Simulation summary

Within mTASK, CsNaZn2AsP (space group #99) (1 + 1 superlattice) is found to have an electron effective mass of 0.24 m_e. Within r2SCAN, HfZn3 (space group P63/mmc) is found to have a quadrupole coupling size (Zn) of 13.6 MHz and a highest NQR line (Zn) of 3.85 MHz. Within r²SCAN+rVV10 with HSE06 band edges, the Mg_Sc defect in Sr3ScP3 (space group #14) (in the growth that favours it most) is found to have a formation energy with Fermi level in mid gap of 0.54 eV. In the lab, Kr (solid, Fm-3m) at ambient pressure shows a band gap of 11.7 eV (from Wannier series limit, n=2 and 3 lines, optical exciton series). Within HISS, Kr (space group Im-3m) (at 2 GPa) is found to have a theoretical smallest direct gap of 9.468 eV. Within HSE06, the Ta_Os defect in Li2NbOsO6 (space group #148) (1 in 4) (remark: not the ground state) is found to have a net spin moment of the cell of 9 μB and a largest spin moment on one atom of 1.416 μB. Ti3Pt4 (space group #148) was studied in r2SCAN, where its absorption of a small sphere in water (400 to 700 nm) equals 11 μm²/μm³ and its absorption of a small sphere in water (700 to 1350 nm) equals 4.2 μm²/μm³. Within r2SCAN, HfMnAl5 (space group #123) is found to have a colour CIELAB (L*) of 79, a colour CIELAB (a*) of 2, a colour CIELAB (b*) of 5 and a colour CIELAB (C*) of 5. Mg(VO)2(PO4)2 (space group #5) was studied in r²SCAN+U, where its volume equals 12.3 Å³/atom.